Simulation summary

Q: What does DFT (r2SCAN) give for CsBiO₂ in No. 15?
A: The average volume per atom is 24.6 Å³ per atom.

Q: What does r²SCAN+rVV10 give for WOBr₃ in No. 12?
A: The net magnetization is 0.00 μ_B/atom.

Q: What does vdW-DF3-opt2 give for IrOBr₂ in No. 71?
A: The ρ_calc is 7.38 g/cm^3, the ΔE vs. competing phases is 135 meV/atom and the electronic DOS g(E_F) is 0.63 per eV per atom.

Q: What does DFT (PBEsol) give for Ta₂TiC₃ in No. 71?
A: The bulk modulus B_0 is 319 GPa.

Task: estimate the r²SCAN+rVV10 result for ReAlSi in P4/nmm.
Answer: ρ_calc 9.94 g/cm^3, ΔE vs. competing phases -130 meV/atom and atomization energy per atom 6.04 eV per atom

Task: estimate the r²SCAN+rVV10 result for Cs₂UO₄ in No. 139.
Answer: calculated energy gap 2.05 eV

Q: What does DFT (PBEsol) give for Zn₄TeO₃ in No. 215?
A: The bulk modulus B_0 is 102 GPa.

Task: estimate the DFT (r2SCAN) result for BaGa4 in I4/mmm.
Answer: calculated energy gap 0.00 eV

Q: What does DFT (r2SCAN) give for Mo2MnB2 in P4/mbm?
A: The average volume per atom is 10.7 Å³ per atom.

Q: What does DFT (r2SCAN) give for Be₃BC in No. 166?
A: The modulus of rigidity is 198 GPa and the Young modulus is 446 GPa.

Task: estimate the DFT (r2SCAN) result for MnCo₂H₃ in No. 62.
Answer: ρ_calc 7.26 g/cm^3, atomization energy per atom 3.29 eV per atom and electronic DOS g(E_F) 0.191 per eV per atom

Q: What does r²SCANh give for Zn₂Si₂AsP₃ in No. 5?
A: The net magnetization is 0.00 μ_B/atom.